Experiment gives HgTe (F-43m) a formation enthalpy of -7.6 kcal/mol (298 K). Within DFT-r2SCAN, coloradoite (mercuric telluride) is found to have an E_form of -0.20 eV/atom.
C on N's site in YAl7N8 [Cm] (site 2a at 0.7 0 0.01) was studied in r2SCAN with HSE06 band edges (remark: further charges may be stable), where its ZPL (e⁻ capture at q = 0) equals 3.15 eV, its relaxation energy for electron capture in charge state 0 equals 0.79 eV, its average phonon energy ⟨ħω⟩ for electron trapping at a defect of charge 0 equals 70 meV, its lower bound on the Huang–Rhys factor S for electron capture in charge state 0 equals 11.2, its classical electron capture barrier for charge state 0 equals 1.78 eV and its luminescence peak if a centre of charge 0 captures an electron radiatively equals 2.36 eV.
Within DFT (LDA), a (110) slab of MgCa4Sr (around 8 Å in thickness, indices relative to the ordered structure's axes) is found to have a work function Φ of 2.92 eV.
Within r2SCAN+U, K2Fe(SO4)2·6H2O Tutton salt is found to have a Curie–Weiss θ of 0.037 K.
Y6AuBi2 [P-62m] was studied in r2SCAN+rVV10, where its mean atomic volume equals 28.6 Å³ per atom.
Within r2SCAN+rVV10, NbCu3Te2Se2 [Cmm2] is found to have a bulk modulus of 40 GPa.
RbKPbS2 [C2/m] was studied in r2SCAN+rVV10, where its Pb–S nearest-neighbor distance equals 2.57 angstrom, its K–S nearest-neighbor distance equals 3.04 angstrom and its Rb–S nearest-neighbor distance equals 3.22 angstrom.
Within EAM (force field), A15 Ta3Au [Pm-3n] (+1% uniaxial strain along [001], other dimensions held) is found to have a lowest zone-centre optic mode frequency (negative when imaginary) of 64.76 cm⁻¹.
Within r2SCAN+U+rVV10, V2NaBr6 [C2/m] is found to have a μ_0M of 0.24 T and a DOS spin polarization at E_F of 100 %.
Within DSH, Ca2SrSe3 [P-3m1] is found to have a calculated band gap E_g of 3.53 eV.
Zn4BeS5 [I-4m2] ((001)-plane biaxial strain: +2.4%) was studied in PET-OMAD-S+D3(BJ) (machine-learned potential), where its lowest zone-centre optic mode frequency (negative when imaginary) equals 71.87 cm⁻¹.
Zr3InF15 [R-3c] (T = 300 K) was studied in DFT-r2SCAN, where its phononic part of the thermal conductivity for heat flow along the crystallographic a axis equals 2.3 W/(m·K), its b-axis lattice thermal conductivity equals 2.3 W/(m·K) and its κ_L,c equals 3.2 W/(m·K).
Within r2SCAN+rVV10, FrSbCl6 [C2/c] is found to have a conduction-band effective mass of 2.20 m₀.
Within DFT-r2SCAN, Zn2Sr [P63/mmc] is found to have a 11 component of the elastic stiffness tensor in Voigt notation of 63.6 GPa, a 12 component of the elastic stiffness tensor in Voigt notation of 24.4 GPa, a 13 component of the elastic stiffness tensor in Voigt notation of 23.9 GPa, a 33 component of the elastic stiffness tensor in Voigt notation of 106 GPa and a 44 component of the elastic stiffness tensor in Voigt notation of 22.1 GPa.
Cl replacing S in cadmium(II) sulfide (CdS) [P63mc] (growth environment in which the defect forms most readily, lattice site 2b (1/3, 2/3, 0.44)) was studied in r2SCAN+rVV10 with HSE06 band edges, where its formation energy in the +1 charge state with the Fermi level at the valence band maximum equals -1.26 eV and its formation energy in the 0 charge state with the Fermi level at the valence band maximum equals 0.89 eV.
weberite-type TaSm3O7 [Cmcm] was studied in DFT-HSE06 (remark: 4f moments left out), where its magnetic moment equals 0.00 Bohr magnetons per atom.